Calculated properties

## LuCoC2 (space group #38)
HSE06 results
unit cell volume (8 atoms): 90.19 Å³

## Ga3Al3As5P (space group #156)
PBE results
cell volume V (Z = 1): 278.1 Å³

## Th3Te3H3IBr2 (space group #8)
r²SCAN+D3(BJ) results
unit cell volume (24 atoms): 655.4 Å³

## Cu3Ti3I14 (space group #1)
r²SCAN+rVV10 results
cell volume (Z = 1): 699.2 Å³

## FrV5Te8 (space group #12)
r²SCAN+rVV10 results
unit cell volume: 763.6 Å³
number of formula units Z: 2

## Sr2AuTl (space group #225)
r2SCAN results
cell volume (16 atoms): 487.0 Å³

## Y5FeRu (space group #9)
r2SCAN results
unit cell volume (28 atoms): 736.7 Å³

## GaBAs2 (space group #115)
LDA results
volume of the unit cell: 70.00 Å³
number of formula units Z: 1

## Mg3Ni2Ga9 (space group Immm)
r²SCAN+rVV10 results
volume of the unit cell (28 atoms): 445.5 Å³

## CsLuS2 (space group P63/mmc)
HSE06 results
volume of the conventional unit cell (8 atoms): 223.7 Å³

## Ca5Cu (space group #12)
r2SCAN results
cell volume (12 atoms): 429.5 Å³
volume per atom: 35.79 Å³

## Ba3As2Se6 (space group R3c)
r²SCAN+rVV10 results
unit cell volume (hexagonal axes): 2046 Å³
number of atoms in the cell: 66

## MoCrP2 (space group #44)
r2SCAN results
unit cell volume: 108.8 Å³
number of atoms in the cell: 8

## (H3O)MgZr2(HSO4)(SO4)5·3H2O (space group P1)
r²SCAN+rVV10 results
unit cell volume: 521.2 Å³
number of atoms in the cell: 47

## SnSi7C8 (space group Cm)
CHGNet 0.3.0+D3(BJ) (machine-learned potential) results
unit cell volume: 347.2 Å³
number of formula units Z: 2

## V4ZnAlN2 (space group #187)
PET-OMat-S (machine-learned potential) results
volume of the conventional unit cell (8 atoms): 94.66 Å³

## Ba2CdO3 (space group Pnma)
BLYP results
volume of the unit cell: 467.2 Å³
number of atoms in the cell: 24

## indium(III) oxide (In2O3) (space group #160)
SCAN results
cell volume (hexagonal axes): 201.0 Å³
number of formula units Z: 3
volume per atom: 13.40 Å³

## sodium trichloride (NaCl3) (space group #166)
PBEsol results
volume of the conventional unit cell (hexagonal axes): 349.3 Å³
number of formula units Z: 3

## Rb5InC2O6F2 (space group #6)
PBEsol results
conventional cell volume (16 atoms): 297.1 Å³

## PdAu2Bi2 (space group #12)
r2SCAN results
unit cell volume (20 atoms): 441.8 Å³

## Ge7C (space group #156)
revTPSS results
cell volume: 163.2 Å³
number of formula units Z: 1

## Ni2Ga2Si (space group #164)
r2SCAN results
cell volume (5 atoms): 65.04 Å³

## BAlAsSb (space group #156)
PET-OMat-S (machine-learned potential) results
volume of the unit cell: 82.76 Å³
number of formula units Z: 1
volume per atom: 20.69 Å³

## V2Au (space group C2/m)
r2SCAN results
conventional cell volume (Z = 4): 175.3 Å³

## cesium tellurate (Cs2TeO4) (space group #164)
PBE results
unit cell volume (Z = 2): 364.3 Å³

## Hg2(BF4)F3 (space group #148)
HSE06+D3 results
unit cell volume (hexagonal axes): 1003 Å³
number of formula units Z: 6

## Rb2BaPuF8 (space group #119)
r2SCAN results
unit cell volume (24 atoms): 447.8 Å³

## LuMn2C2 (space group #164)
r2SCAN results
conventional cell volume (Z = 1): 56.50 Å³
volume per atom: 11.30 Å³

## rubidium chlorate (RbClO3) (space group #160)
r2SCAN results
unit cell volume (hexagonal axes, 15 atoms): 259.8 Å³

## Ni3NCl3 (space group Pm-3m)
PBEsol results
cell volume (7 atoms): 91.23 Å³
volume per atom: 13.03 Å³

## cubic spinel zinc germanate (space group #227)
HSE06 results
unit cell volume (Z = 8): 580.2 Å³